DFT results

compound & space group & method & result \\
\hline
NaVTeO5 & P2_1/c & r2SCAN & electron band mass 3.90 m_0 \\
MgNb2S4 & Pnnm & r2SCAN & root mean square displacement (RMSD) of Mg along the crystallographic a axis at 298 K 0.099 Å; b-axis RMS displacement of Mg at 298 K 0.077 Å; u_rms,∥c(Mg, 298 K) 0.087 Å; root mean square displacement (RMSD) of Nb along the crystallographic a axis at 298 K 0.059 Å; b-axis RMS displacement of Nb at 298 K 0.061 Å; u_rms,∥c(Nb, 298 K) 0.060 Å \\